Calculated properties

formula  symmetry  method  barrier to sliding [meV/Å²]  barrier to sliding, at the harder gap if there are two [meV/Å²]
3R-WSe₂  #160  r2SCAN+rVV10  1.67  1.67